Calculated properties

Crystal & Symmetry & Functional & Frohlich mass (hole) [m_e] & Frohlich mass (electron) [m_e] \\
\hline
Al$_4$SbAs$_3$ & P$\bar{4}$3m, No. 215 & DFT (r2SCAN) & 0.53 & 0.21 \\
In$_3$AlN$_4$ & Cm, No. 8 & DFT (r2SCAN) & 1.1 & 0.11 \\